Computed values

MnCoIrSn in Pmmm / PBEsol (remark: without LO-TO splitting) / top optical phonon: 248 cm⁻¹
Hg2Zn2STe3 in Pm, no. 6 / PBEsol (remark: without LO-TO splitting) / top optical phonon: 241 cm⁻¹
ordered In0.5Ga0.5As in P3m1, no. 156 / PBEsol (remark: without LO-TO splitting) / top optical phonon: 243 cm⁻¹
Np-Al compound NpAl3 in Pm-3m, no. 221, +1.5% [110] uniaxial strain / PBEsol (remark: not the ground state; without LO-TO splitting) / top optical phonon: 278 cm⁻¹
D022 NbAl3 in I4/mmm, -0.8% biaxial strain in the (110) plane / HSE06 (remark: without LO-TO splitting) / top optical phonon: 379 cm⁻¹
BaZrSe3 (barium zirconium selenide) in Pm-3m, no. 221 / r2SCAN (remark: without LO-TO splitting) / top optical phonon: 210 cm⁻¹
barium strontium nickel oxide Ba6SrNi2O9 in I4mm, no. 107 / r2SCAN+U (remark: without LO-TO splitting) / top optical phonon: 570 cm⁻¹
Cs2LiInF6 in P-3m1 / r2SCAN (remark: without LO-TO splitting) / top optical phonon: 521 cm⁻¹
barium strontium calcium sulfide Ba2SrCaS4 in P2/m, no. 10, +2.25% [100] uniaxial strain / HSE06 (remark: without LO-TO splitting) / top optical phonon: 249 cm⁻¹
half-Heusler ScPdBi / PBEsol (remark: without LO-TO splitting) / top optical phonon: 197 cm⁻¹
Mg3Y in Pm-3m / PBEsol (remark: without LO-TO splitting) / top optical phonon: 228 cm⁻¹
Hg4Sn4PNAs6 in P1, no. 1 / SevenNet-0+D3(BJ) (machine-learned potential) (remark: without LO-TO splitting) / top optical phonon: 436 cm⁻¹
Sr3VSi2O8 in P-3m1, no. 164 / r2SCAN+U (remark: has imaginary modes; without LO-TO splitting) / top optical phonon: 1037 cm⁻¹
Rb2RuO2Cl4 in I4/mmm, no. 139, cell parameters taken from Cs2RuO2Cl4 / r2SCAN+D3(BJ) (remark: without LO-TO splitting) / top optical phonon: 909 cm⁻¹
CrH2 in I4/mmm / r2SCAN (remark: without LO-TO splitting) / top optical phonon: 1161 cm⁻¹
Ba4PdO6 in R-3c / r2SCAN (remark: without LO-TO splitting) / top optical phonon: 480 cm⁻¹
Mo-Pt-Al compound MoPtAl2 in P4/mmm, no. 123, biaxially strained by -1% in the (001) plane / HSEsol+SOC (remark: without LO-TO splitting) / top optical phonon: 362 cm⁻¹
indium iridium selenide InIrSe3 in C2/m, no. 12 / r2SCAN (remark: without LO-TO splitting) / top optical phonon: 250 cm⁻¹
litharge (plumbous oxide), biaxially strained by +1.5% in the (110) plane / rVV10 (remark: without LO-TO splitting) / top optical phonon: 388 cm⁻¹
platinum nickel germanide Pt2NiGe in Fmmm, no. 69 / r2SCAN (remark: without LO-TO splitting) / top optical phonon: 246 cm⁻¹
Rh-Ir-Al compound Rh4IrAl5 in P4/mmm, no. 123 / PBEsol (remark: without LO-TO splitting) / top optical phonon: 419 cm⁻¹
CoNi2InSb in P3m1 / PBEsol (remark: without LO-TO splitting) / top optical phonon: 299 cm⁻¹
Ir2Pt in Immm, on the lattice of Ir2Ni / PBEsol (remark: without LO-TO splitting) / top optical phonon: 227 cm⁻¹
V-Mo compound V9Mo in C2/m, no. 12 / PET-MAD-S 1.6 (machine-learned potential) (remark: without LO-TO splitting) / top optical phonon: 249 cm⁻¹